First-principles data

With SCAN+rVV10, we obtain for C9H7P3 (space group P-1) (-1% equibiaxial strain in (001)) a calculated smallest direct gap of 1.471 eV.

With PBE0-1/3, we obtain for ordered Cd0.75Zn0.25S0.25Se0.75 (space group P3m1) (ε_[1-100] = +0.75%, uniaxial) a calculated smallest direct gap of 2.779 eV.

Calculations on Sr2CaGa2P4 (space group P1) with r2SCAN0 yield a calculated smallest direct gap of 2.673 eV.

Calculations on ordered In0.8Al0.2P0.8Sb0.2 (space group Imm2) (+3% equibiaxial strain in (001)) with MS0 yield a calculated smallest direct gap of 0.679 eV.